[DFT (r2SCAN)] epsilon-Cu₃Sn (Cmcm, No. 63), neutral vacant Sn site (VSn), Sn-rich growth conditions, 4c site at fractional coordinates (0, 0.93, 0.25) (remark: ends as Cu on Sn's site beside a vacancy of Cu): defect formation energy (no ionic relaxation) = 1.82 eV, ΔM_net = 0.0 Bohr magnetons